First-principles data

| Compound | Space group | Functional | Fröhlich electron-phonon coupling parameter for holes | Binding energy of the hole polaron [meV] | ⟨ħω_LO⟩ [meV] |
|---|---|---|---|---|---|
| KZnP | P63/mmc | r²SCAN | 0.842 | 25 | 30 |
| Na2UO4 | Pbam | r²SCAN | 5.43 | 344 | 58 |